| Compound | Symmetry | Theory | Formation energy referenced to the C2/c phases of LuNbSe4 and LuTaSe4 [meV/atom] |
|---|---|---|---|
| Lu2TaNbSe8 | C2, monoclinic | HSE06 | -0.132 |